1. CaBiO2Cl (P21/m), at 600 K: r2SCAN meta-GGA lattice thermal conductivity within one 100 nm grain (a) 0.68 W/(m K), lattice thermal conductivity within one 100 nm grain (b) 2.3 W/(m K), lattice thermal conductivity within one 100 nm grain (c) 1.3 W/(m K)
2. Pb4S2SeTe (R-3m): AM05 (remark: doubtful) electron effective mass 0.14 electron masses